Simulation summary

r2SCAN predicts that tetragonal barium silver gold silicide (BaAgAu2Si) in #123 has a CIELAB lightness of 71, a CIE a* of -1, a yellowness (b*) of 2 and a metric chroma C*_ab of 2.
r2SCAN predicts that cubic zirconium copper carbide (Zr4Cu2C) in #227 has a CIELAB lightness of 74, a CIE a* of 9, a yellowness (b*) of 2 and a metric chroma C*_ab of 9.
r2SCAN gives ScRh3B2 in P6/mmm a CIELAB lightness of 73, a CIE a* of 4, a yellowness (b*) of 4 and a metric chroma C*_ab of 5.
r2SCAN predicts that tetragonal RuRhPt intermetallic in #107 has a CIELAB lightness of 90, a CIE a* of 0.00, a yellowness (b*) of 2 and a metric chroma C*_ab of 2.
r²SCAN+rVV10 gives rhombohedral La2AsSe in #166 a CIELAB lightness of 57, a CIE a* of -10, a yellowness (b*) of -5 and a metric chroma C*_ab of 11.
r2SCAN gives cubic V6FeIn intermetallic in #200 a CIELAB lightness of 83, a CIE a* of 1, a yellowness (b*) of 3 and a metric chroma C*_ab of 3.
r2SCAN predicts that Y2AgIn in P4/mmm has a CIELAB lightness of 77, a CIE a* of 2, a yellowness (b*) of 4 and a metric chroma C*_ab of 5.
r2SCAN gives tetragonal Rh4CuGa5 intermetallic in #123 a CIELAB lightness of 78, a CIE a* of -3, a yellowness (b*) of 5 and a metric chroma C*_ab of 6.
r2SCAN predicts that tetragonal V5RuGa2 intermetallic in #115 has a CIELAB lightness of 82, a CIE a* of 0.00, a yellowness (b*) of 0.00 and a metric chroma C*_ab of 0.00.
r2SCAN predicts that monoclinic Hf8Co2Pt intermetallic in #12 has a CIELAB lightness of 77, a CIE a* of 2, a yellowness (b*) of 1 and a metric chroma C*_ab of 2.
r2SCAN predicts that tetragonal ScTiIr2 intermetallic in #123 has a CIELAB lightness of 78, a CIE a* of 1, a yellowness (b*) of 2 and a metric chroma C*_ab of 2.
r2SCAN predicts that LaIrSn3 in Pmn21 has a CIELAB lightness of 76, a CIE a* of 1, a yellowness (b*) of 0.00 and a metric chroma C*_ab of 1.
r²SCAN+rVV10 predicts that tetragonal calcium silver antimonide (CaAgSb2) in #129 has a CIELAB lightness of 76, a CIE a* of 13, a yellowness (b*) of 32 and a metric chroma C*_ab of 35.
r2SCAN predicts that Y2Au5Al8Si2 in Cmmm has a CIELAB lightness of 72, a CIE a* of 9, a yellowness (b*) of 6 and a metric chroma C*_ab of 10.
r2SCAN gives monoclinic Ba3Zn2Ga3 intermetallic in #12 a CIELAB lightness of 77, a CIE a* of 1, a yellowness (b*) of 13 and a metric chroma C*_ab of 13.
r2SCAN gives tetragonal ytterbium copper silicide (YbCu2Si2) in #139 a CIELAB lightness of 71, a CIE a* of 2, a yellowness (b*) of 2 and a metric chroma C*_ab of 3.
r2SCAN gives Cu5Sn2S7 in C2 a CIELAB lightness of 57, a CIE a* of -1, a yellowness (b*) of 7 and a metric chroma C*_ab of 7.
r2SCAN predicts that MgIr7 in Fm-3m has a CIELAB lightness of 89, a CIE a* of 0.00, a yellowness (b*) of 0.00 and a metric chroma C*_ab of 0.00.
r2SCAN predicts that tetragonal lanthanum nickel bismuth arsenide (La2Ni4BiAs3) in #115 has a CIELAB lightness of 74, a CIE a* of -4, a yellowness (b*) of 8 and a metric chroma C*_ab of 8.
r2SCAN gives orthorhombic Ag5Au2In intermetallic in #55 a CIELAB lightness of 92, a CIE a* of -1, a yellowness (b*) of 3 and a metric chroma C*_ab of 3.
r²SCAN+rVV10 gives orthorhombic barium telluride (BaTe5) in #65 a CIELAB lightness of 84, a CIE a* of 2, a yellowness (b*) of 2 and a metric chroma C*_ab of 3.
r2SCAN predicts that Co2ZrAl in Fm-3m has a CIELAB lightness of 73, a CIE a* of 0.00, a yellowness (b*) of -4 and a metric chroma C*_ab of 4.
r2SCAN gives tetragonal Mg2AgAu intermetallic in #123 a CIELAB lightness of 93, a CIE a* of -2, a yellowness (b*) of -1 and a metric chroma C*_ab of 3.
r2SCAN predicts that orthorhombic Ag4In intermetallic in #43 has a CIELAB lightness of 90, a CIE a* of -1, a yellowness (b*) of 2 and a metric chroma C*_ab of 3.
r2SCAN predicts that hexagonal Zr5Al intermetallic in #189 has a CIELAB lightness of 82, a CIE a* of 2, a yellowness (b*) of 3 and a metric chroma C*_ab of 4.
r2SCAN predicts that tetragonal CaAu4Cd2 intermetallic in #139 has a CIELAB lightness of 89, a CIE a* of -4, a yellowness (b*) of 6 and a metric chroma C*_ab of 7.
r2SCAN gives LiAcAgGe2 in I-4m2 a CIELAB lightness of 70, a CIE a* of 1, a yellowness (b*) of -1 and a metric chroma C*_ab of 1.
r2SCAN predicts that monoclinic Nb5V2Mo4 intermetallic in #12 has a CIELAB lightness of 82, a CIE a* of -1, a yellowness (b*) of 3 and a metric chroma C*_ab of 3.
r2SCAN gives tetragonal Pt2AgZn2 intermetallic in #127 a CIELAB lightness of 81, a CIE a* of 3, a yellowness (b*) of 3 and a metric chroma C*_ab of 5.
r2SCAN gives monoclinic magnesium platinum germanide (Mg8PtGe2) in #12 a CIELAB lightness of 83, a CIE a* of -1, a yellowness (b*) of -4 and a metric chroma C*_ab of 4.
r2SCAN gives hexagonal Zr4C3Sb in #194 a CIELAB lightness of 74, a CIE a* of 2, a yellowness (b*) of 6 and a metric chroma C*_ab of 7.
r2SCAN predicts that Sc6CSe3S2 in C2/m has a CIELAB lightness of 53, a CIE a* of 11, a yellowness (b*) of -4 and a metric chroma C*_ab of 11.